Simulation summary

Calculations on delta′-niobium nitride (P63/mmc) with DFT (PBE) yield a unit cell volume (Z = 2) of 43.70 Å³ and a volume per atom of 10.93 Å³.

With Stillinger-Weber (force field), we obtain for CdZn3STe3 (Pmm2) a unit cell volume of 218.7 Å³ and a number of atoms in the cell of 8.

Calculations on SnGeSi6 (Amm2) with GFN1-xTB (tight binding) yield a unit-cell volume of 371.0 Å³ and a number of formula units Z of 2.

Calculations on CSi3 (P3) with PET-OMAD-S (machine-learned potential) yield a unit cell volume (12 atoms) of 174.7 Å³.

With DFT-LDA, we obtain for PbHgSe2 (R3m) a volume of the conventional unit cell (hexagonal axes) of 361.9 Å³, a number of formula units Z of 3 and a volume per atom of 30.16 Å³.

With DFT (PBE), we obtain for KBBF (KBe2BO3F2) (R32) a volume of the conventional unit cell (hexagonal axes) of 335.6 Å³ and a number of atoms in the cell of 27.

With non-SCC DFTB (tight binding), we obtain for diamond (carbon) a unit cell volume of 45.45 Å³, a number of atoms in the cell of 8 and a volume per atom of 5.681 Å³.

Calculations on Ni2Se (Cmcm) with vdW-DF2 yield a cell volume V (Z = 4) of 213.2 Å³ and a volume per atom of 17.76 Å³.

Calculations on TaZr2 (Cmmm) with DFT (PBEsol) yield a cell volume V (Z = 4) of 243.3 Å³.

With r2SCAN meta-GGA, we obtain for HfMoB4 (P6/mmm) a conventional cell volume of 55.62 Å³ and a number of formula units Z of 1.

With rev-vdW-DF2, we obtain for Na2N (Cmm2) a unit cell volume (24 atoms) of 573.4 Å³.

Calculations on RuZrNbN2 (R3m) with DFT (PBEsol) yield a conventional cell volume (hexagonal axes) of 182.6 Å³, a number of formula units Z of 3 and a volume per atom of 12.18 Å³.